First-principles data

With PBE, we obtain for PdSe (palladium(II) selenide) in Fm-3m a unit cell volume of 148.0 Å³ and a number of atoms in the cell of 8.
Calculations on CoNiB in Fmmm with PBEsol yield a unit cell volume of 201.2 Å³ and a number of atoms in the cell of 24.
Calculations on LaYBiAs in R3m with r²SCAN+rVV10 yield a unit cell volume (hexagonal axes) of 361.1 Å³ and a number of atoms in the cell of 12.
With PBE, we obtain for spinel magnesium cobaltite a unit cell volume (Z = 8) of 544.0 Å³.
Calculations on In2TeSe in R-3m with GAM yield a unit cell volume (hexagonal axes, 12 atoms) of 380.0 Å³.
With r²SCAN+rVV10, we obtain for Ga7As3O18 in P-1 a unit cell volume of 268.2 Å³, a number of atoms in the cell of 28 and a volume per atom of 9.580 Å³.
With r²SCAN+D4, we obtain for CaCdI4 in P2/m a unit cell volume (Z = 1) of 233.2 Å³.
With PBEsol, we obtain for ZrTi3O8 in Pmmm a unit cell volume of 131.5 Å³ and a number of formula units Z of 1.
With LDA, we obtain for ScSbSe2Te in R3m a unit cell volume (hexagonal axes, 15 atoms) of 389.8 Å³.
With r2SCAN, we obtain for Ca2Os2O7 in Imm2 a unit cell volume of 540.8 Å³ and a number of atoms in the cell of 44.
Calculations on InAl4NAs4 in R3m with MS2 yield a unit cell volume (hexagonal axes, 30 atoms) of 635.9 Å³ and a volume per atom of 21.20 Å³.
Calculations on Fr2Cu2Br3Cl3 in R-3m with r2SCAN yield a unit cell volume (hexagonal axes) of 804.2 Å³ and a number of formula units Z of 3.
With PBEsol, we obtain for CaHf2N3 in P6_3/mmc a unit cell volume of 146.9 Å³, a number of atoms in the cell of 12 and a volume per atom of 12.24 Å³.
With PBEsol, we obtain for ScHfCu2 in I4/mmm a unit cell volume (8 atoms) of 131.2 Å³.
Calculations on Ru4GeSi3 in R3 with r2SCAN yield a unit cell volume (hexagonal axes, 24 atoms) of 321.6 Å³ and a volume per atom of 13.40 Å³.
Calculations on MgZnO2 in Pm with PBEsol yield a unit cell volume of 189.7 Å³, a number of atoms in the cell of 16 and a volume per atom of 11.86 Å³.